Calculated properties

Q: What does MACE-MPA-0 (machine-learned potential) give for B2 Ga2 P3 Sb1 (space group R3m)?
A: The unit cell volume (hexagonal axes, 24 atoms) is 429.9 Å³.

Task: estimate the r2SCAN result for Ga4 In1 Ti5 (space group P4/mmm).
Answer: unit cell volume 161.4 Å³ and number of formula units Z 1

Task: estimate the r2SCAN result for B1 H1 Na2 O2 (space group Cmcm).
Answer: unit-cell volume (Z = 4) 271.9 Å³

Task: estimate the r2SCAN result for arsenopyrite-type RuAsS.
Answer: cell volume V (Z = 4) 195.0 Å³

Task: estimate the r²SCAN+U result for Cl5 Mn1 Tl2 (space group P4/mmm).
Answer: unit cell volume (Z = 1) 234.6 Å³

Task: estimate the PBEsol result for Ca1 Ga2 Pt2 Sc1 (space group P-3m1).
Answer: conventional cell volume (6 atoms) 113.0 Å³

Task: estimate the r2SCAN result for As4 Hf2 Ni2 Pd2 Zr1 (space group Fmm2).
Answer: volume of the unit cell 821.8 Å³ and number of formula units Z 4

Task: estimate the MACE-MPA-0 (machine-learned potential) result for Ag1 Cu1 (space group Pmma).
Answer: conventional cell volume 60.35 Å³ and number of formula units Z 2

Q: What does PET-OMat-S (machine-learned potential) give for Al1 As4 Ga1 In2 (space group P3m1)?
A: The unit-cell volume is 212.9 Å³ and the number of formula units Z is 1.

Task: estimate the r2SCAN result for Ca2 Ge1 Sn1 Te4 (space group Cm).
Answer: conventional cell volume 513.6 Å³, number of formula units Z 2 and volume per atom 32.10 Å³

Task: estimate the LDA result for α-As2Te3 (space group C2/m).
Answer: conventional cell volume (Z = 4) 531.2 Å³

Task: estimate the r2SCAN result for Na2S (space group P-62m).
Answer: unit cell volume (Z = 3) 188.5 Å³

Task: estimate the r2SCAN result for Al1 Ni12 P3 (space group P4/mmm).
Answer: unit cell volume 167.5 Å³, number of atoms in the cell 16 and volume per atom 10.47 Å³

Task: estimate the r2SCAN result for Al3 Cu1 Nb2 (space group P63/mmc).
Answer: volume of the unit cell 181.1 Å³, number of atoms in the cell 12 and volume per atom 15.09 Å³

Task: estimate the PBEsol result for Li2WO4(IV).
Answer: conventional cell volume (28 atoms) 280.6 Å³

Q: What does PBE+D3(BJ) give for SnPt2S6 (space group P-3m1)?
A: The unit cell volume is 172.1 Å³ and the number of formula units Z is 1.